TaNb3As2Bi2 (Pmm2) was studied in PBEsol, where its cell volume V equals 158.4 Å³ and its number of atoms in the cell equals 8. Within LAK, Cd3Ga (R-3m) is found to have a cell volume V (hexagonal axes, Z = 3) of 279.8 Å³ and a volume per atom of 23.32 Å³. CsTl2SbTe4 (I-42m, no. 121) was studied in r2SCAN+rVV10, where its cell volume V equals 612.5 Å³, its number of atoms in the cell equals 16 and its volume per atom equals 38.28 Å³. Within r2SCAN+SOC, Y3CuSe6 (P-1, no. 2) is found to have a cell volume V of 253.0 Å³, a number of formula units Z of 1 and a volume per atom of 25.30 Å³. TlHBr2 (I4/mcm, no. 140) was studied in r2SCAN, where its cell volume V equals 449.5 Å³ and its number of atoms in the cell equals 16. Within r2SCAN, Pt5AuP (P4/mmm, no. 123) is found to have a cell volume V of 109.2 Å³, a number of formula units Z of 1 and a volume per atom of 15.60 Å³. La2InGa2 (Cmmm, no. 65) was studied in r2SCAN, where its cell volume V (10 atoms) equals 265.3 Å³. Hg2Cd3Se4Te (Imm2, no. 44) was studied in MACE-MPA-0 (machine-learned potential), where its cell volume V equals 636.4 Å³ and its number of formula units Z equals 2. Within r2SCAN, thorium monosilicide (ThSi) (P63/mmc, no. 194) is found to have a cell volume V (Z = 2) of 135.5 Å³ and a volume per atom of 33.87 Å³. Within r2SCAN-L, AgCuAl (P-3m1, no. 164) is found to have a cell volume V of 87.84 Å³ and a number of atoms in the cell of 6. AcSI (R-3m, no. 166) was studied in r2SCAN+rVV10, where its cell volume V (hexagonal axes, 18 atoms) equals 686.0 Å³. Ga4TeSe2S (P3m1, no. 156) was studied in PET-OMat-S+D3(BJ) (machine-learned potential), where its cell volume V equals 199.8 Å³ and its number of formula units Z equals 1.